{"formula": "K2LiNiBr6", "sg": "R-3m", "xc": "r²SCAN+U+rVV10", "E_hull [meV/atom]": 85, "DOS at the Fermi level [per eV per atom]": 0.28, "bare electronic specific heat coefficient γ [mJ/(mol K²)]": 6.5, "density ρ [g/cm3]": 3.80}
{"formula": "As27Se73 glass (at.%)", "xc": "r²SCAN+rVV10", "remark": "a learned potential made the glass", "vibrational contribution to the entropy at room temperature [k_B per atom]": 5.17, "zero-point energy (ZPE) [meV/atom]": 25.4}
{"formula": "TiAlC", "sg": "P4/nmm", "xc": "PBEsol+DMFT", "electronic specific heat coefficient [mJ/(mol K²)]": 3.771}
{"formula": "Nb2Ga", "sg": "I4/mmm", "xc": "PBEsol+DMFT", "electronic specific heat coefficient [mJ/(mol K²)]": 8.637}
{"formula": "Sc3Zr3MnBiSb", "sg": "P-6", "xc": "PBEsol+DMFT", "electronic specific heat coefficient [mJ/(mol K²)]": 45.405}
{"formula": "ZnNiN", "sg": "P4/mmm", "xc": "PBEsol+DMFT", "electronic specific heat coefficient [mJ/(mol K²)]": 7.551}
{"formula": "Co", "sg": "P6/mmm", "experiment": "Co (P63/mmc): Sommerfeld coefficient 4.5 mJ/(mol K²)", "xc": "PBEsol+DMFT", "electronic specific heat coefficient [mJ/(mol K²)]": 22.85}
{"formula": "α-NaFeO2-type SrHfN2", "sg": "R-3m", "xc": "r2SCAN", "vibrational contribution to the entropy at 50 K [J/(mol K)]": 7.6, "vibrational contribution to the entropy at 100 K [J/(mol K)]": 27.2, "vibrational contribution to the entropy at 200 K [J/(mol K)]": 65.2, "vibrational contribution to the entropy at 298 K [J/(mol K)]": 95.2, "vibrational contribution to the entropy at 600 K [J/(mol K)]": 158.0, "vibrational contribution to the entropy at 1000 K [J/(mol K)]": 207.2}
{"formula": "ScRu4Ga3", "sg": "Pmmm", "xc": "r2SCAN", "E_hull [meV/atom]": 25, "E_coh per atom [eV/atom]": 5.15, "DOS at the Fermi level [per eV per atom]": 0.61, "bare electronic specific heat coefficient γ [mJ/(mol K²)]": 11.44, "density ρ [g/cm3]": 9.66}
{"formula": "HfRu3C", "sg": "R-3m", "xc": "PBEsol+DMFT", "electronic specific heat coefficient [mJ/(mol K²)]": 4.295}
{"formula": "TiAuP", "sg": "Pm", "xc": "PET-MAD, harmonic, on a structure that the potential relaxed and DFT didn't", "upper-to-lower edge frequency ratio of the lowest phonon band gap (machine-learning potential, 1 if no gap)": 1.02, "zero-point vibrational energy (ZPVE) from a machine-learning interatomic potential [meV/atom]": 37.9, "vibrational entropy at 298 K by a learned potential [J/(mol K)]": 97.2}
{"formula": "MnFePd6", "sg": "P4/mmm", "xc": "r2SCAN", "E_hull [meV/atom]": 0.0, "E_coh per atom [eV/atom]": 4.33, "DOS at the Fermi level [per eV per atom]": 0.65, "bare electronic specific heat coefficient γ [mJ/(mol K²)]": 12.24, "density ρ [g/cm3]": 10.66}
{"formula": "glassy Fe74Zr17C9 (at.%)", "xc": "r2SCAN", "remark": "a learned potential made the glass", "vibrational contribution to the entropy at room temperature [k_B per atom]": 3.52, "zero-point energy (ZPE) [meV/atom]": 39.8}
{"formula": "PtAg4Au7", "sg": "P-1", "xc": "r2SCAN", "E_hull [meV/atom]": 12, "E_coh per atom [eV/atom]": 3.48, "DOS at the Fermi level [per eV per atom]": 0.24, "bare electronic specific heat coefficient γ [mJ/(mol K²)]": 6.8, "density ρ [g/cm3]": 16.15, "formation energy with SOC [eV/atom]": -0.051}
{"formula": "wurtzite BeTe", "sg": "P63mc", "xc": "r2SCAN", "vibrational contribution to the entropy at 50 K [J/(mol K)]": 6.0, "vibrational contribution to the entropy at 100 K [J/(mol K)]": 17.8, "vibrational contribution to the entropy at 200 K [J/(mol K)]": 37.4, "vibrational contribution to the entropy at 298 K [J/(mol K)]": 52.6, "vibrational contribution to the entropy at 600 K [J/(mol K)]": 84.0, "vibrational contribution to the entropy at 1000 K [J/(mol K)]": 108.8}
{"formula": "ScTi2", "sg": "P-62m", "xc": "r2SCAN", "E_hull [meV/atom]": 81, "E_coh per atom [eV/atom]": 4.38, "DOS at the Fermi level [per eV per atom]": 0.69, "bare electronic specific heat coefficient γ [mJ/(mol K²)]": 4.89, "density ρ [g/cm3]": 3.96}